Simulation summary

When TiS [P63/mmc] is calculated with r2SCAN meta-GGA, the rms displacement at 298 K (Ti, c) is 0.057 Å, the rms displacement at 298 K (Ti, perpendicular to c) is 0.077 Å, the rms displacement at 298 K (S, c) is 0.066 Å and the rms displacement at 298 K (S, perpendicular to c) is 0.063 Å. When RuScZn2 [I4/mmm, No. 139] is calculated with r2SCAN meta-GGA, the formation energy is -0.44 eV per atom. We ran r2SCAN+rVV10 shifted to the HSE06 gap on FrKNaSb [P-3m1, No. 164] and found that its refractive index at long wavelengths is 2.66, its electronic permittivity is 7.06, its refractive index at 589 nm is 2.93, its birefringence at long wavelengths is 0.074, its birefringence at 589 nm is 0.131 and its onset of direct absorption at 1 per μm is 1.01 eV. When Er2PoS2 [Immm, No. 71] is calculated with r2SCAN+rVV10 shifted to the HSE06 gap (remark: 4f levels left out), the theoretical onset above band gap is 0.31 eV, the onset of direct absorption at 10 per μm is 2.64 eV, the direct absorption at 589 nm is 0.00 per μm and the efficiency of an ideal solar cell 0.5 μm thick by direct absorption is 11.2 %. We ran r2SCAN meta-GGA on Mo2Ta3W [P4/mmm, No. 123] and found that its interband ε2 (3 eV) is 18 and its interband ε2 (5 eV) is 19. When EuSi2Zn2 [I4/mmm, No. 139] is calculated with r2SCAN meta-GGA, the resistivity times mean free path along worst axis is 33.3 ×10⁻¹⁶ Ω m² and the spin polarisation of current is -15 %. We ran BEEF-vdW on Mo3Se2SnTe6 [P3m1, No. 156] and found that its density of states within about 0.4 eV of the Fermi level is 0.269 states/eV per atom. When Ge2Mn2O7 [C2/m, No. 12] is calculated with r2SCAN+U, the energy above hull is 85 meV/atom and the density is 4.73 g/cm³.